First-principles data

[r2SCAN+SOC] A15 Mo₃Sn (#223): cell volume (8 atoms) = 132.2 Å³
[r2SCAN meta-GGA] cubic Hf₁₅SiO₃₂ (#229): cell volume (96 atoms) = 1007 Å³, volume per atom = 10.49 Å³
[GGA-PBE] monoclinic Hf₆Al₂CN (#12): cell volume = 342.0 Å³, number of formula units Z = 2
[r2SCAN+rVV10] Ag12Cd6Sn4TaMoTe12Se12 (C2): cell volume (Z = 2) = 2871 Å³
[r2SCAN meta-GGA] trigonal W₃Fe₇Si₂ (#156): cell volume (Z = 1) = 148.9 Å³
[r2SCAN meta-GGA] cubic Mn₃Ru (#225): cell volume (Z = 4) = 224.0 Å³
[PET-OMat-S+D3(BJ) (machine-learned potential)] cubic Mg₄Te₃Se (#215): cell volume = 248.6 Å³, number of atoms in the cell = 8
[r2SCAN meta-GGA] Mg3Pt2Au (P4/mmm): cell volume = 96.66 Å³, number of atoms in the cell = 6